First-principles data

| formula | space group | system | method | remark | result |
|---|---|---|---|---|---|
| trirutile-type nickel tantalate(110) surface | - | - | r2SCAN | - | surface formation energy 1.09 J m-2 |
| Cd3Zn4Se7 | R3m | +1% isotropic strain within the (0001) plane | r2SCAN+D4 | - | atomic volume 25.3 Å^3/atom |
| SrCoP | I4_1md | - | r2SCAN | - | atomic volume 20.6 Å^3/atom |
| CaMgZnAs2 | P3m1 | - | r2SCAN+rVV10 | - | formation enthalpy -0.97 eV atom⁻¹ |
| Ca2MnAlO6 | P2_1/c | - | HSE06 | - | calculated bandgap E_g for a single spin orientation 3.90 eV |
| sodium bromate | P2_13 | - | r2SCAN | - | d_NN(Br–O) 1.66 angstrom; d_NN(Na–O) 2.40 angstrom |
| La3PTe2 | P-3m1 | - | r2SCAN+rVV10 | - | V_zz(P) 0.34 ×10²¹ V/m²; (V_xx − V_yy)/V_zz at the P site 0.00; V_zz(Te) 1.33 ×10²¹ V/m²; (V_xx − V_yy)/V_zz at the Te site 0.00 |
| rutile stannic oxide | - | nitrogen-fluorine pair (N_O–F_O) | HSE06 | F_O–N_O(+6) can rearrange into a lower defect; F_O–N_O(+6) may not be converged; the host may rearrange around F_O–N_O(+6); shallow levels aren't counted | highest stable q 6 e |
| RbMgInP2 | C2/m | - | r2SCAN+rVV10 | - | density-of-states mass of conduction electrons 0.24 m₀; effective conduction band density of states (300 K) 3e+18 cm^-3; E_CB2 − E_CB1 0.90 eV; effective hole mass 1.1 m₀; m*_DOS,h 2.7 m₀; effective DOS N_v (T = 300 K) 1.1e+20 cm^-3 |
| C15H6F4Hg2N2O | P2_1 | - | r2SCAN+rVV10 | - | V_zz(O) -17.4 ×10²¹ V/m²; (V_xx − V_yy)/V_zz at the O site 0.34; magnitude of the O quadrupole coupling constant 10.8 MHz; highest nuclear quadrupole resonance frequency of oxygen 3.16 MHz |
| C4H8ClNO2S | P21/c | - | r2SCAN+rVV10 | - | d_NN(H–O) 0.98 angstrom; d_NN(C–H) 1.08 angstrom; d_NN(C–O) 1.30 angstrom; d_NN(C–N) 1.34 angstrom; d_NN(C–S) 1.69 angstrom; d_NN(H–Cl) 2.09 angstrom |
| C10H8Br2Cl2Bi2Pt | P-1 | - | rVV10 | - | density of electronic states g(E) within roughly 0.4 eV on either side of the Fermi level 0.179 states/eV per atom |
| Sc6Ag5In | Cmmm | - | r2SCAN | metallic, and in good metals electrons carry most of the heat | bulk modulus divided by modulus of rigidity 2.38; longitudinal sound velocity v_L 4.62 km s⁻¹; S-wave velocity V_S 2.40 km s⁻¹; mean sound velocity v_m 2.69 km s⁻¹; T_D 293 K; minimum lattice thermal conductivity 0.70 W m-1 K-1 |
| crystalline V3Zr/a-HfSiO4 gate stack, with 2 O/nm² at the interface | - | - | r2SCAN | a learned potential made the glass; this method failed its lab check | EWF 3.899 eV |
| Eu4Bi3 | I-43d | - | r2SCAN+rVV10 | - | d(log moment)/d(log volume) 0.03; B 40.1 GPa |
| Al2Se2S | Imm2 | - | r2SCAN | - | modulus of elasticity in shear 22 GPa; Young modulus 54 GPa |